- monoclinic palladium gold telluride Pd8Au2Te [#12]: r²SCAN theoretical band gap with spin-orbit coupling 0.00 eV
- triclinic zinc beryllium gallium telluride Zn3Be8GaTe12 [#1]: r²SCANh theoretical band gap with spin-orbit coupling 1.20 eV, density 5.26 g/cm³, energy above competing phases 60 meV/atom
- CdSe0.486S0.514 [F-43m], random alloy: HSE theoretical band gap with spin-orbit coupling 1.72 eV, theoretical gap bowing 0.19 eV
- orthorhombic cesium uranium zirconium telluride CsUZrTe5 [#51]: r²SCAN+rVV10 theoretical band gap with spin-orbit coupling 0.00 eV